Simulation summary

| Compound | Space group | Theory | Result |
|---|---|---|---|
| Pb8Ru | P-62m | DFT-r2SCAN | unit-cell volume 257.3 Å³; number of atoms in the cell 9; volume per atom 28.59 Å³ |
| Ga3AlTi2Lu | Fmm2 | PET-OMAD-S (machine-learned potential) | unit-cell volume (28 atoms) 473.4 Å³ |
| Al2GaIn2As5 | R3m | DFT-PBEsol | unit-cell volume (hexagonal axes, 30 atoms) 747.5 Å³ |
| LiGe | Immm | DFT-r2SCAN | unit-cell volume 158.6 Å³; number of atoms in the cell 8; volume per atom 19.83 Å³ |
| Co2Cs2O5 | Cmcm | DFT-r2SCAN | unit-cell volume (36 atoms) 795.6 Å³; volume per atom 22.10 Å³ |
| Ag2ICl | P4/mmm | DFT-r2SCAN | unit-cell volume 101.1 Å³; number of atoms in the cell 4; volume per atom 25.28 Å³ |
| Sc2GeBr2 | C2/m | r²SCAN+D3(BJ) | unit-cell volume 245.4 Å³; number of formula units Z 2 |
| hexagonal NiSrO3 | P6_3/mmc | DFT-HSE06 | unit-cell volume (Z = 2) 119.3 Å³ |
| Ta2SrCa3O9 | P-3m1 | SevenNet-l3i5 (machine-learned potential) | unit-cell volume (Z = 1) 231.4 Å³ |
| Pb5Te4Se | R-3m | vdW-DF-cx | unit-cell volume (hexagonal axes) 981.3 Å³; number of formula units Z 3 |
| TlKO | C2/m | r²SCAN+rVV10 | unit-cell volume (Z = 4) 272.6 Å³ |
| TlBa2NpF8 | I-4m2 | DFT-r2SCAN | unit-cell volume 453.8 Å³; number of formula units Z 2 |
| In2Li2RbCs3Cl12 | R3m | DFT-r2SCAN | unit-cell volume (hexagonal axes) 1670 Å³; number of formula units Z 3 |
| PtCuSbS2 | Cmc2_1 | DFT-r2SCAN | unit-cell volume (Z = 4) 382.6 Å³ |
| full-Heusler SnTiNi2 | - | rev-vdW-DF2 | unit-cell volume (16 atoms) 225.1 Å³ |
| MoWTa4 | Amm2 | DFT-r2SCAN | unit-cell volume 206.0 Å³; number of formula units Z 2 |